Task: estimate the r2SCAN result for Mg2Zr2Ti in I4/mmm.
Answer: density 4.27 g/cm³, energy above competing phases 5 meV/atom, cohesive energy 3.90 eV/atom and states at Fermi level 0.58 per eV per atom

Q: What does r2SCAN+rVV10 give for a-Ge0.3Te0.28Se0.42 (remark: a learned potential made the glass)?
A: The density is 4.71 g/cm³.

Q: What does r2SCAN give for Mn3Ge in Pmmn?
A: The density is 7.23 g/cm³.

Task: estimate the r2SCAN result for ordered In0.5GaAl0.5O3 in P21/m.
Answer: density 5.64 g/cm³ and energy above competing phases 29 meV/atom

Q: What does r2SCAN give for Y2ZnGeO6 in I-42m?
A: The density is 5.17 g/cm³, the energy above competing phases is 154 meV/atom and the cohesive energy is 5.78 eV/atom.

Q: What does r2SCAN+rVV10 give for NaCl-type tin antimonide?
A: The density is 7.02 g/cm³, the cohesive energy is 3.14 eV/atom and the states at Fermi level is 0.367 per eV per atom.
In the lab, it shows a density of 6.94 g/cm³ (B1).

Task: estimate the r2SCAN result for Ni3Au2Ga in Cmmm.
Answer: density 13.29 g/cm³, mean distance to the nearest neighbour 2.527 Å, lattice constant a 4.019 Å, lattice constant b 11.73 Å, lattice constant c 3.391 Å and mean distance from the Au site to its 12 nearest neighbours 2.696 Å

Q: What does r2SCAN give for Nb2Ru3Co in R-3m?
A: The density is 10.33 g/cm³, the mean distance to the nearest neighbour is 2.605 Å, the lattice constant a is 5.049 Å, the lattice constant c is 11.97 Å and the mean distance from the Ru site to its 6 nearest neighbours is 2.507 Å.

Q: What does r2SCAN+rVV10 give for La2(CN2)3 in C2/m?
A: The density is 4.06 g/cm³, the energy above competing phases is -321 meV/atom and the cohesive energy is 6.44 eV/atom.

Task: estimate the PBEsol result for Ir3Sn7 in Im-3m.
Answer: density 11.32 g/cm³, energy above competing phases -16 meV/atom and states at Fermi level 0.13 per eV per atom

Task: estimate the r2SCAN result for BaZrN2 in P4/nmm.
Answer: density 5.83 g/cm³, energy above competing phases -136 meV/atom and cohesive energy 5.85 eV/atom

Q: What does r2SCAN give for BiScO4 in P2/c?
A: The density is 6.97 g/cm³, the energy above competing phases is 25 meV/atom and the cohesive energy is 5.06 eV/atom.

Task: estimate the r2SCAN result for CuGaSnSe4 in I-4.
Answer: density 5.36 g/cm³, energy above competing phases 7 meV/atom and cohesive energy 3.38 eV/atom
As measured, CuGaSnSe4 (tetragonal) has a density of 5.49 g/cm³ (experimental).

Task: estimate the r2SCAN result for Ba2PbTiO6 in Fm-3m.
Answer: density 7.35 g/cm³, energy above competing phases 5 meV/atom and cohesive energy 5.52 eV/atom

Task: estimate the r2SCAN+U+rVV10 result for Cr3Ge2O7Cl3 in R3m.
Answer: density 3.83 g/cm³ and energy above competing phases 113 meV/atom

Q: What does r2SCAN give for Co2HfGe in Fm-3m?
A: The density is 11.36 g/cm³, the cohesive energy is 5.36 eV/atom and the states at Fermi level is 0.17 per eV per atom.

Q: What does r2SCAN+U give for MgV6O15 in Cm?
A: The density is 3.67 g/cm³.

Q: What does r2SCAN+rVV10 give for amorphous Al39Zn34Sn27 oxide (remark: a learned potential made the glass)?
A: The density is 5.125 g/cm³, the Young's modulus is 129.287 GPa, the mean coordination of the cations is 4.878, the mean bond length is 1.953 Å and the formation energy is -2.275 eV/atom.

Task: estimate the r2SCAN+rVV10 result for C14H22I2N2O4PtS2 in P-1.
Answer: density 2.50 g/cm³

Q: What does r2SCAN+rVV10 give for Hg2CdSe2S in Cm?
A: The density is 7.05 g/cm³, the energy above competing phases is 45 meV/atom and the cohesive energy is 2.27 eV/atom.

Task: estimate the r2SCAN+rVV10 result for a-Si0.9Zr0.1O2 (remark: a learned potential made the glass; the cells have voids).
Answer: density 2.49 g/cm³

Q: What does r2SCAN+rVV10 give for a-Ta0.8Hf0.14Al0.06O2.37 (remark: a learned potential made the glass)?
A: The density is 7.38 g/cm³.

Q: What does r2SCAN+rVV10 give for glassy silicon zinc oxide (Zn/(Si+Zn) = 0.37) (remark: a learned potential made the glass)?
A: The density is 3.13 g/cm³.

Q: What does r2SCAN+rVV10 give for amorphous zirconium yttrium silicon oxynitride (Y/(Zr+Y+Si) = 0.26, Si/(Zr+Y+Si) = 0.07, N/(N+O) = 0.36) (remark: a learned potential made the glass)?
A: The density is 5.33 g/cm³.

Q: What does vdW-DF-cx give for moncheite (platinum ditelluride)?
A: The density is 10.18 g/cm³, the energy above competing phases is -75 meV/atom and the states at Fermi level is 0.46 per eV per atom.
In experiments on it, the density is 10.16 g/cm³ (moncheite).

Task: estimate the r2SCAN result for Ca2Pt4AgSi3 in P-4m2 (remark: elastically unstable).
Answer: density 9.65 g/cm³

Q: What does r2SCAN+D3(BJ) give for CaSbS3 in R-3?
A: The density is 3.248 g/cm³, the mean distance to the nearest neighbour is 2.449 Å, the lattice constant a is 6.754 Å, the lattice constant c is 20.03 Å and the mean distance from the Sb site to its 4 nearest neighbours is 2.444 Å.

Q: What does r2SCAN give for Zn3O in Pc?
A: The density is 6.46 g/cm³, the energy above competing phases is 49 meV/atom, the cohesive energy is 2.58 eV/atom and the states at Fermi level is 0.13 per eV per atom.

Q: What does r2SCAN+rVV10 give for AgTiVO5 in P-1?
A: The density is 4.97 g/cm³, the energy above competing phases is 28 meV/atom and the cohesive energy is 5.82 eV/atom.

Task: estimate the r2SCAN+rVV10 result for a-Ge0.36As0.25Te0.39 (remark: a learned potential made the glass).
Answer: density 5.265 g/cm³, Young's modulus 28.296 GPa, mean coordination 3.020, mean bond length 2.606 Å and formation energy 0.075 eV/atom

Q: What does r2SCAN give for BaSr5S2Se4 in C2/m?
A: The density is 4.308 g/cm³, the mean distance to the nearest neighbour is 3.094 Å, the lattice constant a is 7.668 Å, the lattice constant b is 13.29 Å, the lattice constant c is 7.665 Å and the β of the conventional cell is 109.4 °.

Task: estimate the r2SCAN result for ordered ZrTe0.5Se0.5 in P21/m.
Answer: density 7.186 g/cm³ and mean distance to the nearest neighbour 2.774 Å